Crystal	Space group	System	Method	Defect formation energy ΔH$_D$,q (q = 0, E$_F$ = E$_V$) [eV]	Defect formation energy ΔH$_D$,q (q = -1, E$_F$ = E$_V$) [eV]	Defect formation energy ΔH$_D$,q (q = -2, E$_F$ = E$_V$) [eV]	Defect formation energy ΔH$_D$,q (q = -3, E$_F$ = E$_V$) [eV]
hexagonal WZnN$_2$	P6$_3$/mmc	N-on-W antisite, atomic chemical potentials pinned by the products of host decomposition	r2SCAN with HSE06 band edges	7.91	7.92	8.02	8.47